Zr$_{6}$Co$_{2}$N(001) surface in C2/m, slab: large | DFT-r2SCAN | E$_{ads}$(H) from r2SCAN -1.08 eV
Fe2P-type Pd$_{2}$Ge(11$\bar{2}$1) surface, slab: large | DFT-r2SCAN | E$_{ads}$(H) from r2SCAN -0.52 eV | E$_{ads}$(S) from r2SCAN -1.08 eV | difference in adsorption energies (H minus S) at the r²SCAN level 0.55 eV